Simulation summary

NaBiCl4 [C2/m] by PET-OMAD-S+D3(BJ) (machine-learned potential) => volume of the unit cell (12 atoms) 314.9 Å³, volume per atom 26.24 Å³
Nb2Ru2CN2 [Imm2] by DFT-r2SCAN => volume of the unit cell 158.2 Å³, number of atoms in the cell 14, volume per atom 11.30 Å³
Cr4SnS8 [F-43m] by r2SCAN+U => volume of the unit cell (52 atoms) 1051 Å³, volume per atom 20.21 Å³
Cs2P3 [Fmmm] by PET-OMat-S (machine-learned potential) => volume of the unit cell 1505 Å³, number of atoms in the cell 40, volume per atom 37.61 Å³
C6H12P6O2N8Cl6 [P-1] by r2SCAN+rVV10 => volume of the unit cell (Z = 1) 511.2 Å³, volume per atom 12.78 Å³
AgAlSe2 (silver aluminum selenide) [P-4m2] by DFT-r2SCAN => volume of the unit cell 98.16 Å³, number of formula units Z 1, volume per atom 24.54 Å³
Cs2Na2PbTe4 [P42/mcm] by DFT-r2SCAN => volume of the unit cell 814.9 Å³, number of formula units Z 2
MoPd5 [Cmmm] by DFT-r2SCAN => volume of the unit cell 178.7 Å³, number of atoms in the cell 12
LiBaP [P63/mmc] by r2SCAN+rVV10 => volume of the unit cell (6 atoms) 152.2 Å³
Ca3Al2In4 [C2/m] by HSEsol (remark: doubtful: this method may have relaxed the cell to another structure than the given one) => volume of the unit cell (18 atoms) 453.4 Å³
Ga5AlN2As4 [Cm] by DFT-PBEsol => volume of the unit cell (24 atoms) 438.5 Å³
Mn4Cu3As4 [I-42m] by DFT-r2SCAN => volume of the unit cell 347.6 Å³, number of formula units Z 2
Ag3Ni2RhO6 [C2/m] by r2SCAN+U => volume of the unit cell 271.9 Å³, number of atoms in the cell 24
MgIn3 [Fmmm] by TM => volume of the unit cell 376.1 Å³, number of formula units Z 4
BaSrZr2O6 [Amm2] by SevenNet-0 (machine-learned potential) => volume of the unit cell 302.5 Å³, number of atoms in the cell 20, volume per atom 15.12 Å³
Cu2RhO2F [C2/m] by DFT-r2SCAN => volume of the unit cell 293.3 Å³, number of formula units Z 4, volume per atom 12.22 Å³
CTi2O6 [C2] by DFT-PBEsol => volume of the unit cell 241.6 Å³, number of formula units Z 2, volume per atom 13.42 Å³
Ti2ZnGe [I4/mmm] by MACE-MPA-0 (machine-learned potential) => volume of the unit cell 122.0 Å³, number of atoms in the cell 8, volume per atom 15.25 Å³
Co6PAs3 [Cmc21] by DFT-PBE => volume of the unit cell 492.4 Å³, number of formula units Z 4
LaPtAuAl5 [Imm2] by PET-OMat-S (machine-learned potential) => volume of the unit cell (Z = 2) 307.2 Å³
SnSbBr [P3m1] by rVV10 (remark: doubtful: it relaxed to a cell whose proportions differ from the given one's by over 8%) => volume of the unit cell 99.86 Å³, number of formula units Z 1, volume per atom 33.29 Å³
Zn2C [Fm-3m] by PET-MAD-S 1.6 (machine-learned potential) => volume of the unit cell (12 atoms) 135.1 Å³, volume per atom 11.26 Å³
MgZn2TeO6 [R3] by DFT-r2SCAN => volume of the unit cell (hexagonal axes, Z = 3) 319.2 Å³, volume per atom 10.64 Å³
Ag2AsS2 [Pc] by r2SCAN+rVV10 => volume of the unit cell (Z = 8) 836.4 Å³
Ni5PtCu4Ga2 [C2/m] by DFT-PBEsol => volume of the unit cell (Z = 2) 278.2 Å³, volume per atom 11.59 Å³
K2Ag(CN)2 [P-1] by DFT-r2SCAN => volume of the unit cell 400.0 Å³, number of atoms in the cell 14
CdSnAs2 (cadmium tin arsenide) [R-3m] by revPBE => volume of the unit cell (hexagonal axes) 293.2 Å³, number of atoms in the cell 12
ordered Mg0.375Cd0.625O [Pm] by SevenNet-0 (machine-learned potential) => volume of the unit cell (16 atoms) 242.6 Å³
ZrPtSn [F-43m] by DFT-r2SCAN => volume of the unit cell (12 atoms) 259.7 Å³, volume per atom 21.64 Å³
NbV3O8 [P2/m] by SevenNet-0 (machine-learned potential) => volume of the unit cell 131.9 Å³, number of atoms in the cell 12, volume per atom 10.99 Å³
LiCoNbO4 [P4322] by PBE+U => volume of the unit cell (28 atoms) 322.3 Å³
Li2HfTiRh2Pb2 [P-4m2] by PBEsol+SOC => volume of the unit cell 129.9 Å³, number of formula units Z 1, volume per atom 16.24 Å³